Calculated properties

Mn2BaO4 [P21/m] by a learned potential, harmonic, at constant volume, on a structure that the potential relaxed and DFT didn't → constant-volume heat capacity C_V at 298 K (MLIP, harmonic approximation) 137.9 J/(mol K)
Nb7FeLi24O32 [R3m], element: Fe by a learned potential, harmonic, at constant volume, without any electrons' part, on a structure that the potential relaxed and DFT didn't → constant-volume heat capacity C_V at 298 K (MLIP, harmonic approximation) 1184 J/(mol K)
La2WO7 [P3] by PET-MAD, harmonic, at constant volume, on a structure that the potential relaxed and DFT didn't → constant-volume heat capacity C_V at 298 K (MLIP, harmonic approximation) 194 J/(mol K)
Pd2TaGe3 [Pmc21] by PET-MAD, harmonic, at constant volume, on a structure that the potential relaxed and DFT didn't → constant-volume heat capacity C_V at 298 K (MLIP, harmonic approximation) 142.2 J/(mol K)